Calculations on LaMo2B2N [I4/mmm] with r2SCAN-L yield a cell volume V (Z = 2) of 164.3 Å³ and a volume per atom of 13.70 Å³.
With BEEF-vdW, we obtain for YGaO3 [Pm-3m] a cell volume V (5 atoms) of 56.77 Å³.
With CHGNet 0.3.0 (machine-learned potential), we obtain for InSbNi2O6 [R3] a cell volume V (hexagonal axes, Z = 3) of 344.3 Å³ and a volume per atom of 11.48 Å³.
Calculations on MoSSe [P-3m1] with optB88-vdW yield a cell volume V of 120.2 Å³ and a number of formula units Z of 2.
Calculations on Ta2Ru7Co [P3m1] with PBEsol yield a cell volume V (10 atoms) of 139.1 Å³.
Calculations on TlF [Pm-3m] with WC yield a cell volume V (Z = 1) of 36.25 Å³.
With PBEsol, we obtain for Na2GaH5 [P4/mmm] a cell volume V of 96.47 Å³ and a number of atoms in the cell of 8.
With SevenNet-l3i5 (machine-learned potential), we obtain for MgCd2Zn3O6 [Cm] a cell volume V of 332.1 Å³ and a number of formula units Z of 2.
With r2SCAN, we obtain for TiVMnCo [P4mm] a cell volume V of 49.72 Å³ and a number of formula units Z of 1.
Calculations on KAg(NO3)2 [R-3] with r2SCAN+rVV10 yield a cell volume V (hexagonal axes, 30 atoms) of 431.4 Å³.
Calculations on MgCoBO4 [Pnma] with r2SCAN+U yield a cell volume V of 241.4 Å³ and a number of formula units Z of 4.
With rev-vdW-DF2, we obtain for Au2SiSb [R3m] a cell volume V (hexagonal axes) of 251.1 Å³ and a number of formula units Z of 3.
Calculations on Pd2Si [P-62m] with r2SCAN yield a cell volume V of 127.0 Å³ and a number of formula units Z of 3.
With SevenNet-0+D3(BJ) (machine-learned potential), we obtain for ZrHf2SeS5 [Cm] a cell volume V (Z = 2) of 395.3 Å³.
Calculations on HfMoTe2SeS [P-3m1] with rev-vdW-DF2 yield a cell volume V of 294.0 Å³ and a number of atoms in the cell of 12.
Calculations on Sn7STe6 [R-3m] with MACE-MPA-0 (machine-learned potential) yield a cell volume V (hexagonal axes, Z = 3) of 1324 Å³ and a volume per atom of 31.52 Å³.